Q: What does hybrid DFT (HSE06) give for Cu2SiSe3 (space group Cc)?
A: The calculated min. direct gap is 1.45 eV.

Q: What does hybrid DFT (HSE06) give for In2Te2S (space group Imm2, #44)?
A: The calculated min. direct gap is 1.93 eV, the crystal density is 4.97 g/cm³ and the E_compound − E_competing phases is 24 meV/atom.

Q: What does hybrid DFT (HSE06) give for TlAuBr2 (space group I4/mcm, #140)?
A: The calculated min. direct gap is 1.92 eV.

Task: estimate the hybrid DFT (HSE06) result for BaPbO2 (space group Cc, #9).
Answer: calculated min. direct gap 2.77 eV

Task: estimate the r2SCAN+rVV10 result for Tl5O2I (space group P2_1/m, #11).
Answer: calculated min. direct gap 1.28 eV

Q: What does hybrid DFT (HSE06) give for RbScO2 (space group P-3m1, #164)?
A: The calculated min. direct gap is 5.24 eV and the crystal density is 4.57 g/cm³.

Q: What does r2SCANh give for ScWO4 (space group P-1, #2)?
A: The calculated min. direct gap is 1.98 eV and the crystal density is 7.11 g/cm³.

Task: estimate the hybrid DFT (HSE06) result for ordered Ga0.2Al0.8N (space group P3m1, #156).
Answer: calculated min. direct gap 4.55 eV

In the lab, LiHF2 (R-3m) shows a density of 2.22 g/cm³.
Q: What does hybrid DFT (HSE06) give for LiHF2 (space group P3_221, #154)?
A: The calculated min. direct gap is 9.92 eV, the crystal density is 1.66 g/cm³ and the E_compound − E_competing phases is 19 meV/atom.

Task: estimate the hybrid DFT (HSE06) result for Nb2Sb3O8(BO3) (space group P-1, #2).
Answer: calculated min. direct gap 3.59 eV

Q: What does r2SCAN+U give for BaSrCo2O5 (space group P4/mmm)?
A: The calculated min. direct gap is 0.86 eV.

Q: What does hybrid DFT (HSE06) give for AgScS2 (space group Cm)?
A: The calculated min. direct gap is 2.03 eV.